First-principles data

DFT-HSE06 predicts that scheelite-type BaMoO₄ [No. 88] (-3% biaxial strain parallel to (001)) has a perpendicular strain ε_⊥ along the (001) normal of 3.129 %. DFT-r2SCAN predicts that WNi5Al4 [P4/mmm] (+3% biaxial strain in the (001) plane) has a perpendicular strain ε_⊥ along the (001) normal of -3.978 %. DFT-r2SCAN predicts that the Mo-Rh compound MoRh [No. 123] (-2.4% biaxial strain parallel to (001)) has a perpendicular strain ε_⊥ along the (001) normal of 2.099 %. DFT-r2SCAN gives Cs2GeF2Cl4 [I4/mmm] (+2% biaxial strain in the (001) plane) a perpendicular strain ε_⊥ along the (001) normal of -1.535 %. DFT-r2SCAN gives the indium gallium aluminum nitride In₂GaAlN₄ [No. 111] (-1% biaxial strain parallel to (001)) a perpendicular strain ε_⊥ along the (001) normal of 1.157 %.